Crystal  Symmetry  Theory  Result
ScY2Si2  Immm  r²SCAN  ρλ product along the least favorable axis 81.1 ×10⁻¹⁶ Ω m²
Ta6O  C2/m  r²SCAN  shear modulus 84.9 GPa; Young's modulus E 227 GPa; Poisson's ratio ν 0.34; ρ_calc 16.1 g/cm^3; B 230 GPa; elastic anisotropy (universal index) 0.06
Sn6PTe3S2  C2/m  r2SCAN+rVV10  width of the hyperbolic frequency range 0.00 eV; average interband dielectric loss factor ε″ over the 800–2500 nm band 17
K2RbTlCd2Si2S8  P222  GGA-PBEsol  m_e* 0.48 m0